crystal  space group  system  functional  remark  result
NbPt3  No. 123  -  PET-MAD-S 1.6 (machine-learned potential)  -  heat of formation -0.44 eV atom⁻¹
Ba2CuIrO6  No. 87  at 300 kelvin  DFT-r2SCAN  -  cubic anharmonic force as a percentage of the harmonic force at classical thermal displacements 20; 100 × τ_4ph⁻¹/τ_total⁻¹ for heat-carrying modes 17; tunnelling contribution as a percentage of thermal conductivity 8
BeCdSi2P4  No. 82  at the lattice parameters of BeZnSi2P4  DFT-r2SCAN  -  average nearest-neighbour interatomic distance 2.215 Å; ⟨d_NN⟩ (Cd site, 4-fold coordination) 2.451 Å
Ag2PbCdCl6  R3  -  SOGGA  doubtful: it includes the strain energy of another functional's geometry  heat of formation -0.80 eV atom⁻¹
Cs2Cd3Te4  No. 72  -  r²SCAN+rVV10  -  smallest principal value of the conduction-band effective mass tensor 0.19 m_e; effective electron mass m_n* in the direction of largest mass 0.24 m_e; electron effective mass for density of states calculations 0.21 m_e; energy separation to the next conduction band at the CBM 0.36 eV; minimum CB to CB+1 separation ΔE_min around the CBM 0.25 eV; splitting between the spin-up and spin-down conduction band minima 0.00 eV
Hf3ZrO8  No. 121  -  DFT-r2SCAN  signs depend on the cell's orientation  ionic contribution to the electro-optic coefficient r41 -0.26 pm/V; ionic contribution to the electro-optic coefficient r63 -0.25 pm/V
Bi4Ge3O12  No. 220  -  HSEsol  -  bulk elastic modulus 58 GPa
Ta3FeNi  No. 67  superlattice period 2 + 2  DFT-PBEsol  -  calculated E_g 0.00 eV
CuGaGeTe4  No. 82  temperature: 600, bands: hse06, carriers: electrons, doping: 19  phonons at Γ and the response to a field (r²SCAN)  -  low-frequency dielectric constant used as input to AMSET 14.0; effective polar-mode energy E_po 21 meV
Sc6Ga2C  No. 225  -  DFT-r2SCAN  -  mean Sc spin magnetic moment including the spin polarization it induces 0.19 Bohr magnetons; mean C spin magnetic moment including the spin polarization it induces 0.04 Bohr magnetons
Li3LuAs2  No. 164  -  r²SCAN+SOC  -  energy separation of the spin-split valence bands 0.00 meV; α (VB spin splitting) 0.00 eV Å; spin-splitting energy ΔE (CB) 0.00 meV; k-linear conduction-band spin-splitting coefficient 0.00 eV Å
Pnma BaSi2O5(100) on a Pnma GeSe(100) substrate  -  -  r²SCAN+rVV10 with HSE06 band edges  -  valence band step from the substrate to the film -1.96 eV; conduction band step from the substrate to the film 3.39 eV
Sn2Se3S  P-1  (-111) surface, ending in Se over S  r²SCAN+rVV10  -  surface formation energy 0.35 J/m2
BaCaGa2Si2  No. 194  -  DFT-r2SCAN  -  occupation n_3p per Si atom 3.3; occupied Si 3p band centre relative to E_F -3.11 eV
Ga2GeTe  No. 122  -  DFT-PBEsol  -  Hill shear modulus 30.21 GPa; Young's modulus (Voigt–Reuss–Hill average) 75.81 GPa; C11 79.06 GPa; C12 38.28 GPa; C13 36.94 GPa
Tl2Mn3S6  No. 12  -  DFT-HSE06  -  calculated E_g 0.00 eV